| formula | symmetry | theory | result |
|---|---|---|---|
| Al6PAs5 | C222 | r2SCAN | cell volume (24 atoms) 539.3 Å³ |
| Nb₄Co₅Sb₅ | I4̄ | r2SCAN+rVV10 | cell volume V 504.6 Å³; number of formula units Z 2; volume per atom 18.02 Å³ |
| Al₂InGa₉Se₃S₉ | P31m | MACE-MPA-0+D3(BJ) (machine-learned potential) | volume of the unit cell (24 atoms) 558.5 Å³ |
| HgMg4S5 | I-4 | PBEsol | unit cell volume 460.9 Å³; number of formula units Z 2 |
| MnMo₆Se₈ Chevrel phase | - | r2SCAN | unit cell volume (hexagonal axes) 924.3 Å³; number of formula units Z 3; volume per atom 20.54 Å³ |
| Hg₆SeTe₅ | P3m1 | r2SCAN | unit-cell volume (12 atoms) 414.6 Å³ |
| Li₂NbVTe₄ | P6̄m2 | r2SCAN-L | conventional cell volume (Z = 1) 177.5 Å³ |
| SrZn₃Si | I4mm | LAK | volume of the conventional unit cell (10 atoms) 199.9 Å³ |
| YAgOSe | R3̄m | MACE-MPA-0 (machine-learned potential) | cell volume (hexagonal axes, Z = 6) 458.7 Å³; volume per atom 19.11 Å³ |
| TaVB₄ | Immm | r2SCAN | unit cell volume (Z = 2) 102.8 Å³; volume per atom 8.570 Å³ |
| In4GaP3As2 | P1 | PET-OMAD-S (machine-learned potential) | unit cell volume (10 atoms) 253.5 Å³ |
| Co₄CuNiAl₂ | Cmmm | PET-OMat-S (machine-learned potential) | unit-cell volume (Z = 2) 183.7 Å³ |